We ran r2SCAN on triclinic BGa2Mo [P-1] and found that its unit cell volume (16 atoms) is 218.9 Å³.

We ran r2SCAN on hexagonal Al7Ga4NaO16 [P63/mmc] and found that its unit cell volume is 589.7 Å³ and its number of atoms in the cell is 56.

We ran r2SCAN on RaBe2P2 [I4/mmm] and found that its unit cell volume (Z = 2) is 189.2 Å³.

We ran PBEsol on monoclinic AsIn4NSb2 [Cm] and found that its volume of the unit cell is 434.4 Å³ and its number of formula units Z is 2.

When W2MnNi3Ga2 [Pn-3m] is calculated with PBE, the unit-cell volume is 207.2 Å³ and the number of atoms in the cell is 16.

We ran r2SCAN+rVV10 on hexagonal AuLaSb [P63/mmc] and found that its volume of the unit cell is 159.2 Å³ and its number of atoms in the cell is 6.

When monoclinic Cs3F6Lu [P21/c] is calculated with r2SCAN, the cell volume V is 467.2 Å³, the number of atoms in the cell is 20 and the volume per atom is 23.36 Å³.

We ran PBEsol on cubic PbZrO3 [Pm-3m] and found that its unit cell volume (Z = 1) is 71.02 Å³.

We ran HSE06 on cubic AuIrV6 [Pm-3] and found that its unit cell volume (8 atoms) is 108.9 Å³.

We ran LDA on cubic LiNbRuSi [F-43m] and found that its unit-cell volume is 210.1 Å³, its number of atoms in the cell is 16 and its volume per atom is 13.13 Å³.

We ran r2SCAN+rVV10 on monoclinic Rb2S6Sm2U [C2/m] and found that its volume of the conventional unit cell is 668.8 Å³ and its number of atoms in the cell is 22.

We ran r2SCAN on CsBi(SeO4)2 [P-3] and found that its volume of the conventional unit cell (Z = 1) is 229.6 Å³.